First-principles data

| crystal | space group | case | measured | theory | result |
|---|---|---|---|---|---|
| Ge1 Mg2 Se4 | I-42m, no. 121 | - | - | r²SCAN+rVV10 | splitting of the top two valence bands 0.21 eV |
| Ba3 Zn1 | Cmcm, no. 63 | - | - | r²SCAN+rVV10 | density of states at the Fermi level 0.77 per eV per atom |
| ordered Ga₀.₇₅Al₀.₂₅Sb | P-43m, no. 215 | (210) face, terminated by half a layer of Ga over 2 Sb, from the bulk band edges | - | r²SCAN+rVV10 | valence band maximum below the vacuum level 4.61 eV |
| Ca4 In2 O1 | I4₁/amd, no. 141 | - | - | r2SCAN | shear modulus μ 38.1 GPa; Young modulus 90.7 GPa; Poisson's ratio ν 0.19; density 4.03 g/cm^3; bulk modulus (K) 48.7 GPa; universal anisotropy factor A_U 0.25 |
| Au1 Pd5 Y6 | Immm, no. 71 | - | - | r2SCAN | average Bader charge of Y 1.67 e; average Bader charge of Pd -1.65 e; average Bader charge of Au -1.76 e |
| C₄H₈Br₂CuN₂O₄ | C2/c, no. 15 | - | - | r²SCAN+rVV10 | formation energy relative to the convex hull 340 meV per atom; cohesive energy (E_coh) 4.09 eV atom⁻¹; density 2.66 g/cm^3 |
| Bi2 O3 | Pbcn, no. 60 | electrons | - | HSE06 with spin–orbit coupling | (PF/τ)_max (300 K) 3.4 ×10¹⁰ W/(m K² s); (PF/τ)_max (600 K) 9.1 ×10¹⁰ W/(m K² s); (PF/τ)_max (900 K) 16 ×10¹⁰ W/(m K² s) |
| La4AgZn3 | P4/mmm | - | - | r2SCAN | electron occupation of the 5d subshell per lanthanum atom 2.6; barycentre of the filled part of the La 5d band referenced to the Fermi energy -1.56 eV; electron occupation of the 4f subshell per lanthanum atom 0.2; barycentre of the filled part of the La 4f band referenced to the Fermi energy -1.05 eV; electron occupation of the 4d subshell per silver atom 9.7; barycentre of the filled part of the Ag 4d band referenced to the Fermi energy -5.04 eV |
| anti-K2NiF4-type Ba₄Bi₂O | - | - | - | r²SCAN+rVV10 | atomic volume 36.9 Å³/atom |
| C4 Mo1 Si2 W1 | P3m1, no. 156 | - | - | PBEsol | lowest zone-center optical phonon frequency (negative if imaginary) 73.69 cm^-1 |
| Ti₂GeC MAX phase | - | - | bulk modulus 211 GPa (298 K, compression) | LDA | bulk modulus 179 GPa |
| As1 In1 Te1 Zn1 | R3m, no. 160 | - | - | HSE06 with spin–orbit coupling | intrinsic Seebeck coefficient at 600 K with DOS scattering -671 μV K⁻¹; intrinsic Seebeck coefficient at 900 K with DOS scattering -442 μV K⁻¹ |
| BaGe4O9 | P321 | V on Ge's site | - | r²SCAN, against HSE06's band edges | donor level below the CBM 2.24 eV; acceptor ionisation energy (E_A − E_V) 4.48 eV; deepest defect energy level (above the VBM or below the CBM, whichever is closer) 2.24 eV |
| Cs3 Pu1 S3 | P-1, no. 2 | - | - | r²SCAN+rVV10 shifted to the HSE06 gap | calculated onset energy in excess of the band gap E_g 0.08 eV; direct absorption edge (α = 10 μm⁻¹) 4.31 eV; 589 nm absorption coefficient due to k-conserving transitions 0.00 per μm; maximum theoretical PV efficiency for a 0.5-micrometer-thick absorber (direct absorption only) 7.7 % |
| IrPd2Pt6 | C2/m | - | - | r²SCAN with spin–orbit coupling | orbital magnetic moment of palladium with spins along the b axis -0.010 μ_B |
| Al8 Cu4 Sr1 | I4/mmm, no. 139 | - | - | r2SCAN | shear modulus μ 72.6 GPa; Young modulus 176 GPa; Poisson's ratio ν 0.21; density 4.59 g/cm^3; bulk modulus (K) 100 GPa; universal anisotropy factor A_U 0.01 |
| As1 Cd1 H1 Rb2 | P2₁/m, no. 11 | - | - | r²SCAN+rVV10 | mean atoms-in-molecules (AIM) basin volume for Rb 31.1 Å^3; mean atoms-in-molecules (AIM) basin volume for Cd 26.5 Å^3; mean atoms-in-molecules (AIM) basin volume for As 44.9 Å^3; mean atoms-in-molecules (AIM) basin volume for H 15.6 Å^3 |
| ordered Sr₀.₅Ca₂.₅Mg | Immm, no. 71 | - | - | r2SCAN | E_form 0.03 eV atom⁻¹ |
| Rb2 S1 Si1 Te2 | P-1, no. 2 | - | - | r²SCAN+rVV10 | electron effective mass m_e* at 19° to [10−1] 0.70 m_0; electron effective mass in a direction tilted 23 degrees from the a axis 1.3 m_0; electron effective mass m_e* at 26° to [1−1−1] 1.6 m_0 |
| Chevrel-phase PrMo₆Se₈ | - | - | - | r2SCAN | mean atoms-in-molecules (AIM) basin volume for Pr 21.1 Å^3; mean atoms-in-molecules (AIM) basin volume for Mo 14.2 Å^3; mean atoms-in-molecules (AIM) basin volume for Se 26.3 Å^3 |
| Ag2 Ge1 O3 | Cmc2₁, no. 36 | holes | - | HSE06 with spin–orbit coupling | max. power factor/τ (Seebeck magnitude ≥ 100 μV/K, T = 300 K) 8.4 ×10¹⁰ W/(m K² s) |
| Ge2 La1 Ru2 | I4/mmm, no. 139 | - | - | PBEsol | E_form -0.68 eV atom⁻¹ |
| wurtzite AlN | P6₃mc, no. 186 | complex formed by an oxygen-for-nitrogen substitution and a carbon-for-nitrogen substitution | - | HSE06 | complex binding energy for Fermi level in the middle of the gap (energy cost of separating the pair) 0.64 eV; complex binding energy for Fermi level at the conduction band minimum (energy cost of separating the pair) -0.21 eV; complex binding energy for neutral defects (energy cost of separating the pair) 4.26 eV |
| CdS(100) [F-43m]/Cu₂ZnSnSe₄(100) [I-4] junction | - | - | - | r²SCAN+rVV10 | W_sep 1.80 J/m2; minimum interfacial distance 2.24 Å; interface dipole potential 0.599 eV |